DFT results

Calculations on Ru3IrDy2Si4 (space group C222, orthorhombic) with DFT (PBEsol) yield a cell volume V of 324.7 Å³ and a number of formula units Z of 2.
With DFT (PBE), we obtain for dysprosium gallium garnet (Dy3Ga5O12) a unit cell volume (Z = 8) of 1912 Å³.
With CHGNet 0.3.0 (machine-learned potential), we obtain for Sn2GeTe3 (space group P-3m1, trigonal) a volume of the conventional unit cell (6 atoms) of 185.3 Å³ and a volume per atom of 30.88 Å³.
Calculations on W3TeO12 (space group P1, triclinic) with r2SCAN meta-GGA yield a unit-cell volume of 201.9 Å³, a number of atoms in the cell of 16 and a volume per atom of 12.62 Å³.
With DFT (PBE), we obtain for rock-salt lanthanum arsenide (space group Fm-3m, cubic) a volume of the conventional unit cell of 237.8 Å³, a number of atoms in the cell of 8 and a volume per atom of 29.72 Å³.
Calculations on PdBaPO6 (space group P312, trigonal) with r2SCAN meta-GGA yield a cell volume V of 121.7 Å³ and a number of atoms in the cell of 9.
With DFT (PBEsol), we obtain for SnAg2Se2Te (space group Cmc2_1, orthorhombic) a conventional cell volume of 688.3 Å³ and a number of atoms in the cell of 24.
Calculations on GaNaSe2 (space group I-42d, tetragonal) with DFT (PBEsol) yield a unit cell volume of 420.1 Å³ and a number of formula units Z of 4.
Calculations on TaSc2MgS6 (space group F222, orthorhombic) with r2SCAN+rVV10 yield a volume of the conventional unit cell of 1622 Å³ and a number of atoms in the cell of 80.
Calculations on VNbN2 (space group P4/mmm, tetragonal) with DFT (PBEsol) yield a unit cell volume of 38.36 Å³ and a number of atoms in the cell of 4.
Calculations on TaHfAlO6 (space group P4_2nm, tetragonal) with DFT (PBEsol) yield a volume of the conventional unit cell of 198.0 Å³ and a number of atoms in the cell of 18.
Calculations on ordered GaP0.5As0.5 (space group P3m1, trigonal) with MACE-MPA-0 (machine-learned potential) yield a volume of the unit cell (4 atoms) of 89.19 Å³ and a volume per atom of 22.30 Å³.
Calculations on GaTbI (space group P-3m1, trigonal) with vdW-DF3-opt2 yield a unit cell volume of 170.5 Å³, a number of atoms in the cell of 6 and a volume per atom of 28.41 Å³.
Calculations on Li3Al2H12B (space group C2, monoclinic) with r2SCAN meta-GGA yield a cell volume V (36 atoms) of 402.5 Å³.
With r2SCAN+rVV10, we obtain for SnZrMg (space group P4/nmm, tetragonal) a conventional cell volume of 131.8 Å³, a number of atoms in the cell of 6 and a volume per atom of 21.97 Å³.
With Tersoff (force field), we obtain for Ge3Si (space group C2/m) a unit cell volume (16 atoms) of 350.9 Å³ and a volume per atom of 21.93 Å³.
Calculations on Pt2ScCa (space group P4/mmm, tetragonal) with r2SCAN meta-GGA yield a cell volume of 77.12 Å³ and a number of formula units Z of 1.
Calculations on KP2BiSe6 (space group P2_1, monoclinic) with PET-OMat-S (machine-learned potential) yield a unit cell volume (20 atoms) of 585.0 Å³ and a volume per atom of 29.25 Å³.
With r2SCAN meta-GGA, we obtain for ordered NaTa0.5Nb0.5O3 (space group P4/mmm, tetragonal) a volume of the conventional unit cell (10 atoms) of 122.9 Å³.
Calculations on PbHgLa2Si2 (space group Imm2, orthorhombic) with MACE-MPA-0 (machine-learned potential) (remark: doubtful: it relaxed to a cell whose proportions differ from the given one's by over 8%) yield a unit cell volume (12 atoms) of 317.5 Å³.
Calculations on NaTi2Cl7 (space group P21/m) with r2SCAN+U+rVV10 yield a cell volume V of 507.6 Å³ and a number of atoms in the cell of 20.
Calculations on BaLi2AsP (space group I4mm, tetragonal) with MS-PBEl yield a volume of the conventional unit cell of 212.9 Å³, a number of formula units Z of 2 and a volume per atom of 21.29 Å³.
With DFT-LDA, we obtain for TaRhAu2 (space group P4/mmm) a unit-cell volume (Z = 1) of 62.81 Å³.
With r2SCAN+U, we obtain for Pmnb lithium manganese silicate a volume of the conventional unit cell of 337.9 Å³ and a number of formula units Z of 4.